Q: What does r2SCAN+rVV10 give for the (20-23) surface of rubidium yttrium telluride RbYTe2 (P6_3/mmc)?
A: The γ_surf is 0.53 J m⁻².

Task: estimate the DFT-r2SCAN result for the (NH4)2KSiF7 (011) surface (P2_12_12_1).
Answer: γ_surf 0.26 J m⁻²